crystal	symmetry	functional	result
BiRhS	P213	r2SCAN	Kurtz–Perry effective second-harmonic generation coefficient d$_{KP}$ 162 pm/V; d$_{max}$ for E(2ω) ∥ E(ω) 222 pm/V; index of refraction (n) 4.953; Miller's ratio 0.012 pm/V
ZnH4C4O4	C2	r2SCAN	Kurtz–Perry effective second-harmonic generation coefficient d$_{KP}$ 0.70 pm/V; d$_{max}$ for E(2ω) ∥ E(ω) 0.94 pm/V; Miller's ratio 0.228 pm/V
Ag$_{2}$SiTe$_{3}$	Cc	r2SCAN	Kurtz–Perry effective second-harmonic generation coefficient d$_{KP}$ 239 pm/V; d$_{max}$ for E(2ω) ∥ E(ω) 406 pm/V; Miller's ratio 0.255 pm/V
ZnInF$_{4}$	P1	r2SCAN	Kurtz–Perry effective second-harmonic generation coefficient d$_{KP}$ 0.95 pm/V; d$_{max}$ for E(2ω) ∥ E(ω) 1.75 pm/V; Miller's ratio 0.090 pm/V
β-NaFeO2-type LiInS$_{2}$	-	r2SCAN	Kurtz–Perry effective second-harmonic generation coefficient d$_{KP}$ 5.44 pm/V; d$_{max}$ for E(2ω) ∥ E(ω) 10.8 pm/V; Miller's ratio 0.119 pm/V
ordered Cd$_{0.5}$Zn$_{0.5}$Te$_{0.5}$Se$_{0.5}$	R3m	r2SCAN	Kurtz–Perry effective second-harmonic generation coefficient d$_{KP}$ 40.2 pm/V; d$_{max}$ for E(2ω) ∥ E(ω) 57.7 pm/V; Miller's ratio 0.175 pm/V
Ag$_{3}$(PF$_{6}$)F$_{2}$	C222	r2SCAN	Kurtz–Perry effective second-harmonic generation coefficient d$_{KP}$ 0.19 pm/V; d$_{max}$ for E(2ω) ∥ E(ω) 0.26 pm/V; Miller's ratio 0.056 pm/V
Au$_{2}$GeS$_{3}$	Cmc2$_{1}$	r2SCAN	Kurtz–Perry effective second-harmonic generation coefficient d$_{KP}$ 20.0 pm/V; d$_{max}$ for E(2ω) ∥ E(ω) 29.3 pm/V; Miller's ratio 0.103 pm/V
SrGa$_{2}$O$_{4}$	Ama2	r2SCAN	Kurtz–Perry effective second-harmonic generation coefficient d$_{KP}$ 0.89 pm/V; d$_{max}$ for E(2ω) ∥ E(ω) 1.47 pm/V; Miller's ratio 0.090 pm/V
ordered W$_{0.25}$Mo$_{0.75}$S$_{2}$	P-6m2	r2SCAN	Kurtz–Perry effective second-harmonic generation coefficient d$_{KP}$ 3.48 pm/V; d$_{max}$ for E(2ω) ∥ E(ω) 5.04 pm/V; Miller's ratio 0.003 pm/V
ZnSnP$_{2}$	P-4m2	r2SCAN	Kurtz–Perry effective second-harmonic generation coefficient d$_{KP}$ 78.1 pm/V; d$_{max}$ for E(2ω) ∥ E(ω) 107 pm/V; Miller's ratio 0.087 pm/V
ordered Mg$_{0.125}$Cd$_{0.875}$Te	F-43m	r2SCAN	Kurtz–Perry effective second-harmonic generation coefficient d$_{KP}$ 46.3 pm/V; d$_{max}$ for E(2ω) ∥ E(ω) 63.3 pm/V; index of refraction (n) 2.66; Miller's ratio 0.206 pm/V
MoSeS	P-6m2	r2SCAN	Kurtz–Perry effective second-harmonic generation coefficient d$_{KP}$ 7.60 pm/V; d$_{max}$ for E(2ω) ∥ E(ω) 11.0 pm/V; Miller's ratio 0.005 pm/V